Calculations on TiNb5C5 [Cm] with PET-OMat-S (machine-learned potential) yield a unit-cell volume (Z = 2) of 268.7 Å³ and a volume per atom of 12.22 Å³.

With r2SCAN, we obtain for CuF3 [P6322] a volume of the unit cell (Z = 2) of 84.89 Å³.

Calculations on KCaBi<sub>2</sub>O<sub>6</sub> [Pmc2<sub>1</sub>, orthorhombic] with PBEsol yield a unit cell volume (20 atoms) of 289.4 Å³.

With r2SCAN, we obtain for Ni<sub>10</sub>HgAu [C2/m, monoclinic] (remark: doubtful) a unit cell volume (24 atoms) of 286.1 Å³ and a volume per atom of 11.92 Å³.

With LDA, we obtain for TaCoCuAl [F-43m, cubic] a unit cell volume (Z = 4) of 203.1 Å³.

Calculations on Ta<sub>3</sub>CoW<sub>2</sub>Mo<sub>3</sub> [R3, rhombohedral] with PBE yield a unit cell volume (hexagonal axes) of 436.5 Å³ and a number of atoms in the cell of 27.

With revPBE, we obtain for MoNiSi [F-43m, cubic] a unit-cell volume of 178.5 Å³, a number of atoms in the cell of 12 and a volume per atom of 14.87 Å³.

With r2SCAN+rVV10, we obtain for InAlSb<sub>2</sub> [P-4m2, tetragonal] a unit cell volume of 127.0 Å³ and a number of formula units Z of 1.

With r2SCAN, we obtain for Mg2PbP2 [Pnma] a volume of the unit cell (Z = 4) of 480.8 Å³.

With r2SCAN, we obtain for Li<sub>2</sub>TeF<sub>6</sub> [P-31m, trigonal] a unit cell volume (Z = 1) of 102.6 Å³.

Calculations on VCuAl<sub>2</sub> [P4/mmm, tetragonal] with SCAN yield a volume of the conventional unit cell (Z = 1) of 53.44 Å³.

With r2SCAN, we obtain for LiCaBN<sub>2</sub> [I-4m2, tetragonal] a unit cell volume (Z = 2) of 161.4 Å³.

With PET-OMat-S (machine-learned potential), we obtain for rhombohedral LaAlO<sub>3</sub> a cell volume (hexagonal axes) of 334.2 Å³ and a number of atoms in the cell of 30.

Calculations on KCdCl3 [Pm-3m] with PET-OMAD-S (machine-learned potential) yield a cell volume V of 137.1 Å³, a number of formula units Z of 1 and a volume per atom of 27.42 Å³.

With r2SCAN, we obtain for PdNi3Ge2Si2 [Pm] a volume of the unit cell (8 atoms) of 106.7 Å³ and a volume per atom of 13.33 Å³.

With r2SCAN+rVV10, we obtain for CoScTe [F-43m, cubic] a cell volume (Z = 4) of 215.8 Å³.

Calculations on cubic BP with PBEsol+D3(BJ) yield a unit cell volume of 90.59 Å³ and a number of atoms in the cell of 8.

Calculations on Sc<sub>2</sub>Hf<sub>5</sub>NbN<sub>8</sub> [P4/mmm, tetragonal] with r2SCAN yield a unit cell volume (16 atoms) of 182.2 Å³.

Calculations on Y16Al15CrO48 [P-1] with r2SCAN0 yield a unit cell volume of 804.0 Å³ and a number of atoms in the cell of 80.

With BEEF-vdW, we obtain for Cu<sub>2</sub>AgTaSSe<sub>3</sub> [Cm, monoclinic] a unit-cell volume of 412.4 Å³ and a number of atoms in the cell of 16.

With r2SCAN, we obtain for Ba<sub>3</sub>Fe<sub>2</sub>CuO<sub>8</sub> [Pmmm, orthorhombic] a unit-cell volume of 183.3 Å³ and a number of formula units Z of 1.

With r2SCAN+rVV10, we obtain for Nb<sub>3</sub>Rh<sub>2</sub>Bi<sub>2</sub> [I4/mmm, tetragonal] a conventional cell volume of 288.4 Å³ and a number of formula units Z of 2.

With r2SCAN, we obtain for Ti<sub>2</sub>W<sub>3</sub>N<sub>5</sub> [Cm, monoclinic] a unit cell volume (40 atoms) of 394.8 Å³ and a volume per atom of 9.870 Å³.

Calculations on FeSi-type ReSi with HSE12s yield a conventional cell volume (Z = 4) of 106.8 Å³.

Calculations on langasite Ba<sub>3</sub>Fe<sub>3</sub>NbSi<sub>2</sub>O<sub>14</sub> with r2SCAN+U yield a cell volume (Z = 1) of 334.4 Å³.

With PBE, we obtain for Mn<sub>2</sub>Fe<sub>2</sub>Ni<sub>7</sub>Pt<sub>5</sub> [I-42m, tetragonal] a unit-cell volume of 414.7 Å³ and a number of formula units Z of 2.

Calculations on MoCo2 [Fd-3m] with PET-OMat-S (machine-learned potential) yield a volume of the conventional unit cell of 287.4 Å³ and a number of atoms in the cell of 24.

Calculations on Ti<sub>2</sub>Se [P6<sub>3</sub>/mmc, hexagonal] with LDA yield a conventional cell volume (Z = 2) of 99.35 Å³.

With r2SCAN, we obtain for Ca<sub>3</sub>AsP<sub>2</sub> [P-62m, hexagonal] a volume of the unit cell (12 atoms) of 298.8 Å³.

With r2SCAN, we obtain for Cs<sub>2</sub>YbCl<sub>4</sub> [I4/mmm, tetragonal] a unit cell volume (14 atoms) of 501.0 Å³ and a volume per atom of 35.78 Å³.

With r2SCAN, we obtain for Pd<sub>2</sub>InSn [Imma, orthorhombic] a cell volume V (Z = 4) of 299.4 Å³.

Calculations on Au2ClBr [P3m1] with SevenNet-l3i5 (machine-learned potential) (remark: doubtful: it relaxed to a cell whose proportions differ from the given one's by over 8%) yield a unit cell volume of 112.4 Å³ and a number of formula units Z of 1.